crystal & space group & system & functional & result \\
\hline
Sr2Ag12Al5 & R-3m & - & r2SCAN meta-GGA & volume 19.2 Å^3/atom \\
alpha-AuO2F6 & - & at 2 GPa & rVV10 & lowest optical phonon frequency at Γ (imaginary shown as negative) 111.8 cm^-1 \\
Ca2Zn3Ga4Al intermetallic & P-4m2 & neutral Zn_Ga center (site 2 of 3), 40-atom cell & DFT-LDA & mean density of states in a window of roughly ±0.4 eV centred on EF 0.300 states/eV per atom \\
VSb3P6O24 & P1 & - & r2SCAN+U & root-mean-square displacement of V along one axis at 0 K 0.038 angstrom; root-mean-square displacement of Sb along one axis at 0 K 0.030 angstrom; root-mean-square displacement of P along one axis at 0 K 0.039 angstrom; root-mean-square displacement of O along one axis at 0 K 0.059 angstrom \\